Computed values

At the PET-OMat-S (machine-learned potential) level, MnCrTa (Imma, No. 74) shows a lowest optical phonon frequency at Γ (imaginary shown as negative) of 136.6 cm⁻¹.